{"formula": "Ca2Ni3O8", "sg": "C2/m", "case": "at 300 K", "xc": "r2SCAN+U", "force from third-order IFCs as % of that from second-order IFCs at classical thermal displacements": 14, "percentage contribution of four-phonon processes to the scattering of heat-carrying phonons": 2, "percentage of lattice thermal conductivity from wave-like tunnelling": 1}
{"formula": "α-Zr5Si4", "case": "at 300 K", "xc": "r2SCAN meta-GGA", "force from third-order IFCs as % of that from second-order IFCs at classical thermal displacements": 12, "percentage contribution of four-phonon processes to the scattering of heat-carrying phonons": 3, "percentage of lattice thermal conductivity from wave-like tunnelling": 3}
{"formula": "PdGeS3", "sg": "C2/m", "case": "at 300 K", "xc": "r2SCAN+rVV10", "force from third-order IFCs as % of that from second-order IFCs at classical thermal displacements": 16, "percentage contribution of four-phonon processes to the scattering of heat-carrying phonons": 12, "percentage of lattice thermal conductivity from wave-like tunnelling": 1}
{"formula": "NdCuO2", "sg": "R-3m", "case": "at 300 K", "xc": "r2SCAN meta-GGA", "force from third-order IFCs as % of that from second-order IFCs at classical thermal displacements": 20, "percentage contribution of four-phonon processes to the scattering of heat-carrying phonons": 28, "percentage of lattice thermal conductivity from wave-like tunnelling": 2}
{"formula": "GaPO3S", "sg": "P1", "case": "at 600 K", "xc": "r2SCAN meta-GGA", "force from third-order IFCs as % of that from second-order IFCs at classical thermal displacements": 20}
{"formula": "silver gallium telluride", "sg": "P-4m2", "case": "at 300 K", "xc": "r2SCAN+rVV10", "force from third-order IFCs as % of that from second-order IFCs at classical thermal displacements": 22, "percentage contribution of four-phonon processes to the scattering of heat-carrying phonons": 27, "percentage of lattice thermal conductivity from wave-like tunnelling": 3}
{"formula": "Li2MnSiO4", "sg": "Pc", "case": "at 300 K", "xc": "r2SCAN+U", "force from third-order IFCs as % of that from second-order IFCs at classical thermal displacements": 17, "percentage contribution of four-phonon processes to the scattering of heat-carrying phonons": 5, "percentage of lattice thermal conductivity from wave-like tunnelling": 4}
{"formula": "lithium cuprate", "sg": "Immm", "case": "at 300 K", "xc": "r2SCAN meta-GGA", "force from third-order IFCs as % of that from second-order IFCs at classical thermal displacements": 20, "percentage contribution of four-phonon processes to the scattering of heat-carrying phonons": 6, "percentage of lattice thermal conductivity from wave-like tunnelling": 1}